First-principles data

| Compound | Symmetry | Functional | Remark | ΔH_f [eV/atom] |
|---|---|---|---|---|
| FeWB2 | Pnma, orthorhombic | mBEEF | doubtful: it includes the strain energy of another functional's geometry | -0.1 |